Ba8Pd5Au [I-4]; r²SCAN; nearest neighbours (Ba–Pd) 3.16 Å; nearest neighbours (Ba–Au) 3.27 Å
NiSiTi₄ [P4/mcc, tetragonal]; r²SCAN; volume 15.2 Å³/atom